Simulation summary

Calculations on Na2Nd3Se3Te2 (space group R3m) with DFT (r2SCAN) (remark: 4f moments left out) yield a net moment of 0.00 μB/formula unit. Calculations on As2LiSn2 (space group R-3m) with r²SCAN+rVV10 yield a net moment of 0.00 μB/formula unit.